DFT results

1. orthorhombic ThCoH3 (Cmcm, #63): PBEsol cell volume (20 atoms) 201.2 Å³
2. FeNiSi2 (P4/mmm): r2SCAN cell volume 42.95 Å³, number of formula units Z 1, volume per atom 10.74 Å³
3. rhombohedral FePt2Ni4 (R-3m, #166): PBE cell volume (hexagonal axes, Z = 3) 267.9 Å³
4. hexagonal CrPI (P-6m2, #187): rev-vdW-DF2 cell volume (6 atoms) 144.6 Å³